Simulation summary

With r2SCAN with spin–orbit coupling, we obtain for chalcopyrite CdGeAs2 (space group I-42d) (remark: The undoped crystal's own electrons and holes change the coefficient by 10 μV/K or more up to 10¹⁹ per cm³ at 600 K and up to 10¹⁹ at 900 K, and the second set's often at heavier doping and lower temperature too. Those values, of which some even have their sign reversed, hang on the gap, and on giving electrons and holes the same relaxation time. r2SCAN usually makes a gap too narrow. HSE06 gives these bands a gap of 0.52 eV) an intrinsic a-axis conductivity per unit relaxation time (σ_a/τ) at room temperature of 0.034 ×10¹⁸ per Ω m s, an intrinsic a-axis conductivity per unit relaxation time (σ_a/τ) at T = 600 K of 0.34 ×10¹⁸ per Ω m s, an intrinsic a-axis conductivity per unit relaxation time (σ_a/τ) at T = 900 K of 0.97 ×10¹⁸ per Ω m s, an intrinsic σ/τ along c at room temperature of 0.063 ×10¹⁸ per Ω m s, an intrinsic σ/τ along c at 600 K of 0.54 ×10¹⁸ per Ω m s and an intrinsic σ/τ along c at 900 K of 1.4 ×10¹⁸ per Ω m s.
Calculations on Ga₃AsS₃ (space group Cm, no. 8) with HSE06 with spin–orbit coupling yield an intrinsic conductivity per unit relaxation time (σ/τ) at T = 900 K of 0.00011 ×10¹⁸ per Ω m s.
With HSE06 with spin–orbit coupling, we obtain for titanium trisulfide (space group P2₁/m, no. 11) an intrinsic conductivity per unit relaxation time (σ/τ) at T = 600 K of 0.00020 ×10¹⁸ per Ω m s and an intrinsic conductivity per unit relaxation time (σ/τ) at T = 900 K of 0.011 ×10¹⁸ per Ω m s.
With r2SCAN with spin–orbit coupling, we obtain for cuprous oxide (space group Cmcm, no. 63) (remark: The undoped crystal's own electrons and holes change the coefficient by 10 μV/K or more up to 10¹⁸ per cm³ at 600 K and up to 10¹⁹ at 900 K, and the second set's often at heavier doping and lower temperature too. Those values, of which some even have their sign reversed, hang on the gap, and on giving electrons and holes the same relaxation time. r2SCAN usually makes a gap too narrow. HSE06 gives these bands a gap of 1.89 eV) an intrinsic a-axis conductivity per unit relaxation time (σ_a/τ) at T = 600 K of 0.017 ×10¹⁸ per Ω m s, an intrinsic a-axis conductivity per unit relaxation time (σ_a/τ) at T = 900 K of 0.32 ×10¹⁸ per Ω m s, an undoped electrical conductivity over relaxation time along the b axis at 600 K of 0.011 ×10¹⁸ per Ω m s, an undoped electrical conductivity over relaxation time along the b axis at 900 K of 0.17 ×10¹⁸ per Ω m s, an intrinsic σ/τ along c at 600 K of 0.011 ×10¹⁸ per Ω m s and an intrinsic σ/τ along c at 900 K of 0.20 ×10¹⁸ per Ω m s.
With r2SCAN with spin–orbit coupling, we obtain for alpha-molybdenum disilicide (space group I4/mmm, no. 139) (remark: The undoped crystal's own electrons and holes change the coefficient by 10 μV/K or more up to 10²¹ per cm³ at 300 K, up to 10²¹ at 600 K and up to 10²¹ at 900 K, and the second set's often at heavier doping and lower temperature too. Those values hang on the overlap, and on giving electrons and holes the same relaxation time. HSE06 gives these bands no gap) an intrinsic conductivity per unit relaxation time (σ/τ) at room temperature of 110 ×10¹⁸ per Ω m s, an intrinsic conductivity per unit relaxation time (σ/τ) at T = 600 K of 110 ×10¹⁸ per Ω m s and an intrinsic conductivity per unit relaxation time (σ/τ) at T = 900 K of 110 ×10¹⁸ per Ω m s.
With HSE06 with spin–orbit coupling, we obtain for keutschite (Cu₂AgAsS₄) an intrinsic conductivity per unit relaxation time (σ/τ) at T = 600 K of 3e-05 ×10¹⁸ per Ω m s and an intrinsic conductivity per unit relaxation time (σ/τ) at T = 900 K of 0.0035 ×10¹⁸ per Ω m s.
With r2SCAN with spin–orbit coupling, we obtain for AgScSnS4 (space group Imma) (remark: The undoped crystal's own electrons and holes change the coefficient by 10 μV/K or more up to 10¹⁹ per cm³ at 600 K and up to 10²⁰ at 900 K, and the second set's often at heavier doping and lower temperature too. Those values, of which some even have their sign reversed, hang on the gap, and on giving electrons and holes the same relaxation time. r2SCAN usually makes a gap too narrow. HSE06 gives these bands a gap of 0.92 eV) an intrinsic conductivity per unit relaxation time (σ/τ) at room temperature of 0.0015 ×10¹⁸ per Ω m s, an intrinsic conductivity per unit relaxation time (σ/τ) at T = 600 K of 0.14 ×10¹⁸ per Ω m s and an intrinsic conductivity per unit relaxation time (σ/τ) at T = 900 K of 0.81 ×10¹⁸ per Ω m s.
With r2SCAN with spin–orbit coupling, we obtain for InSe₂ (space group C2/m, no. 12) (remark: The undoped crystal's own electrons and holes change the coefficient by 10 μV/K or more up to 10¹⁸ per cm³ at 600 K and up to 10¹⁹ at 900 K, and the second set's often at heavier doping and lower temperature too. Those values, of which some even have their sign reversed, hang on the gap, and on giving electrons and holes the same relaxation time. r2SCAN usually makes a gap too narrow. HSE06 gives these bands a gap of 0.87 eV) a σ_3/τ (undoped, 300 K) of 3e-05 ×10¹⁸ per Ω m s, a σ_3/τ (undoped, 600 K) of 0.012 ×10¹⁸ per Ω m s and a σ_3/τ (undoped, 900 K) of 0.13 ×10¹⁸ per Ω m s.
Calculations on AuPrGe (space group P6₃mc, no. 186) with r2SCAN with spin–orbit coupling (remark: The undoped crystal's own electrons and holes change the coefficient by 10 μV/K or more up to 10²¹ per cm³ at 300 K, up to 10²¹ at 600 K and up to 10²¹ at 900 K, and the second set's often at heavier doping and lower temperature too. Those values, of which some even have their sign reversed, hang on the overlap, and on giving electrons and holes the same relaxation time. r2SCAN can close a real gap. In the DFT code and without spin-orbit coupling, HSE06 gives these bands no gap) yield an intrinsic conductivity per unit relaxation time (σ/τ) at room temperature of 95 ×10¹⁸ per Ω m s, an intrinsic conductivity per unit relaxation time (σ/τ) at T = 600 K of 95 ×10¹⁸ per Ω m s and an intrinsic conductivity per unit relaxation time (σ/τ) at T = 900 K of 98 ×10¹⁸ per Ω m s.
With r2SCAN with spin–orbit coupling, we obtain for BaSb₃ (space group C2/m, no. 12) (remark: The undoped crystal's own electrons and holes change the coefficient by 10 μV/K or more up to 10²⁰ per cm³ at 300 K, up to 10²⁰ at 600 K and up to 10²¹ at 900 K, and the second set's often at heavier doping and lower temperature too. Those values, of which some even have their sign reversed, hang on the overlap, and on giving electrons and holes the same relaxation time. r2SCAN can close a real gap. HSE06 gives these bands no gap) an intrinsic conductivity per unit relaxation time (σ/τ) at room temperature of 51 ×10¹⁸ per Ω m s, an intrinsic conductivity per unit relaxation time (σ/τ) at T = 600 K of 53 ×10¹⁸ per Ω m s and an intrinsic conductivity per unit relaxation time (σ/τ) at T = 900 K of 56 ×10¹⁸ per Ω m s.
Calculations on SnNS (space group P2₁/c, no. 14) with r2SCAN with spin–orbit coupling yield an intrinsic conductivity per unit relaxation time (σ/τ) at T = 900 K of 0.00093 ×10¹⁸ per Ω m s.
With r2SCAN with spin–orbit coupling, we obtain for YVO₈Se₂ (space group Aem2, no. 39) an intrinsic conductivity per unit relaxation time (σ/τ) at T = 900 K of 0.0013 ×10¹⁸ per Ω m s.
With HSE06 with spin–orbit coupling, we obtain for Sr₃SiO (space group Pnma, no. 62) an intrinsic a-axis conductivity per unit relaxation time (σ_a/τ) at T = 600 K of 0.0039 ×10¹⁸ per Ω m s, an intrinsic a-axis conductivity per unit relaxation time (σ_a/τ) at T = 900 K of 0.081 ×10¹⁸ per Ω m s, an undoped electrical conductivity over relaxation time along the b axis at 600 K of 0.0052 ×10¹⁸ per Ω m s, an undoped electrical conductivity over relaxation time along the b axis at 900 K of 0.096 ×10¹⁸ per Ω m s, an intrinsic σ/τ along c at 600 K of 0.0038 ×10¹⁸ per Ω m s and an intrinsic σ/τ along c at 900 K of 0.078 ×10¹⁸ per Ω m s.
Calculations on Ag₂GeS₃ (space group Cc, no. 9) with r2SCAN with spin–orbit coupling (remark: The undoped crystal's own electrons and holes change the coefficient by 10 μV/K or more up to 10¹⁹ per cm³ at 900 K, and the second set's often at heavier doping and lower temperature too. Those values, of which some even have their sign reversed, hang on the gap, and on giving electrons and holes the same relaxation time. r2SCAN usually makes a gap too narrow. HSE06 gives these bands a gap of 1.54 eV) yield an intrinsic conductivity per unit relaxation time (σ/τ) at T = 600 K of 0.0017 ×10¹⁸ per Ω m s and an intrinsic conductivity per unit relaxation time (σ/τ) at T = 900 K of 0.050 ×10¹⁸ per Ω m s.
Calculations on PtSe₄ (space group P2₁/c, no. 14) with r2SCAN with spin–orbit coupling (remark: The undoped crystal's own electrons and holes change the coefficient by 10 μV/K or more up to 10²¹ per cm³ at 300 K, up to 10²¹ at 600 K and up to 10²¹ at 900 K, and the second set's often at heavier doping and lower temperature too. Those values, of which some even have their sign reversed, hang on the overlap, and on giving electrons and holes the same relaxation time. r2SCAN can close a real gap. HSE06 gives these bands no gap) yield an intrinsic electrical conductivity in the most conductive direction divided by the relaxation time at room temperature of 50 ×10¹⁸ per Ω m s, an intrinsic electrical conductivity in the most conductive direction divided by the relaxation time at 600 K of 54 ×10¹⁸ per Ω m s, an intrinsic electrical conductivity in the most conductive direction divided by the relaxation time at 900 K of 60 ×10¹⁸ per Ω m s, an undoped electrical conductivity over relaxation time along the second principal axis at room temperature of 47 ×10¹⁸ per Ω m s, an undoped electrical conductivity over relaxation time along the second principal axis at 600 K of 50 ×10¹⁸ per Ω m s and an undoped electrical conductivity over relaxation time along the second principal axis at 900 K of 54 ×10¹⁸ per Ω m s.
Calculations on Mg₃AsN (space group P4/mbm, no. 127) with r2SCAN with spin–orbit coupling yield an intrinsic conductivity per unit relaxation time (σ/τ) at T = 900 K of 3.6e-05 ×10¹⁸ per Ω m s.
With r2SCAN with spin–orbit coupling, we obtain for SnCa₃Sr₃S₈ (space group R-3m, no. 166) an intrinsic conductivity per unit relaxation time (σ/τ) at T = 900 K of 0.00076 ×10¹⁸ per Ω m s.
With HSE06 with spin–orbit coupling, we obtain for ZnBiAgO₄ (space group Imma, no. 74) an intrinsic conductivity per unit relaxation time (σ/τ) at room temperature of 0.0041 ×10¹⁸ per Ω m s, an intrinsic conductivity per unit relaxation time (σ/τ) at T = 600 K of 0.38 ×10¹⁸ per Ω m s and an intrinsic conductivity per unit relaxation time (σ/τ) at T = 900 K of 1.9 ×10¹⁸ per Ω m s.
Calculations on TlC₃H₂S (space group P-1, no. 2) with r2SCAN with spin–orbit coupling yield an intrinsic electrical conductivity in the most conductive direction divided by the relaxation time at 900 K of 0.00046 ×10¹⁸ per Ω m s, an undoped electrical conductivity over relaxation time along the second principal axis at 900 K of 0.00029 ×10¹⁸ per Ω m s and a σ_3/τ (undoped, 900 K) of 0.00012 ×10¹⁸ per Ω m s.
Calculations on Cu3NbO4 (space group I-42m) with r2SCAN with spin–orbit coupling (remark: The undoped crystal's own electrons and holes change the coefficient by 10 μV/K or more up to 10²¹ per cm³ at 300 K, up to 10²¹ at 600 K and up to 10²¹ at 900 K, and the second set's often at heavier doping and lower temperature too. Those values, of which some even have their sign reversed, hang on the overlap, and on giving electrons and holes the same relaxation time. r2SCAN can close a real gap. HSE06 gives these bands a gap of 1.35 eV) yield an intrinsic a-axis conductivity per unit relaxation time (σ_a/τ) at room temperature of 2.7 ×10¹⁸ per Ω m s, an intrinsic a-axis conductivity per unit relaxation time (σ_a/τ) at T = 600 K of 7.1 ×10¹⁸ per Ω m s, an intrinsic a-axis conductivity per unit relaxation time (σ_a/τ) at T = 900 K of 13 ×10¹⁸ per Ω m s, an intrinsic σ/τ along c at room temperature of 3.8 ×10¹⁸ per Ω m s, an intrinsic σ/τ along c at 600 K of 8.4 ×10¹⁸ per Ω m s and an intrinsic σ/τ along c at 900 K of 14 ×10¹⁸ per Ω m s.
Calculations on HgP₂ (space group Pna2₁, no. 33) with HSE06 with spin–orbit coupling yield an intrinsic conductivity per unit relaxation time (σ/τ) at T = 900 K of 8.7e-05 ×10¹⁸ per Ω m s.
Calculations on ZnKAs (space group P6₃/mmc, no. 194) with HSE06 with spin–orbit coupling yield an intrinsic conductivity per unit relaxation time (σ/τ) at T = 600 K of 4e-05 ×10¹⁸ per Ω m s and an intrinsic conductivity per unit relaxation time (σ/τ) at T = 900 K of 0.0033 ×10¹⁸ per Ω m s.
Calculations on Ge5As2Te8 (space group P-3m1) with HSE06 with spin–orbit coupling yield an intrinsic conductivity per unit relaxation time (σ/τ) at room temperature of 0.13 ×10¹⁸ per Ω m s and an intrinsic conductivity per unit relaxation time (σ/τ) at T = 600 K of 1.1 ×10¹⁸ per Ω m s.
Calculations on CdI2-type zirconium ditelluride with HSE06 with spin–orbit coupling yield an intrinsic a-axis conductivity per unit relaxation time (σ_a/τ) at room temperature of 81 ×10¹⁸ per Ω m s, an intrinsic a-axis conductivity per unit relaxation time (σ_a/τ) at T = 600 K of 85 ×10¹⁸ per Ω m s, an intrinsic a-axis conductivity per unit relaxation time (σ_a/τ) at T = 900 K of 90 ×10¹⁸ per Ω m s, an intrinsic σ/τ along c at room temperature of 23 ×10¹⁸ per Ω m s, an intrinsic σ/τ along c at 600 K of 24 ×10¹⁸ per Ω m s and an intrinsic σ/τ along c at 900 K of 25 ×10¹⁸ per Ω m s.